Calculated properties

Pt(111) on Al2O3(100) (β-gallia structure) was studied in r2SCAN+rVV10, where its spacing equals 2.71 Å.
Within PET-OMat-S (machine-learned potential), TaTi2N3 (R32) is found to have a shear modulus (Hill average) of 190.8 GPa, a Young's modulus (Hill average) of 465.6 GPa, an elastic constant C11 of 520.9 GPa, an elastic constant C12 of 128.5 GPa, an elastic constant C13 of 130.3 GPa and an elastic constant C33 of 698.5 GPa.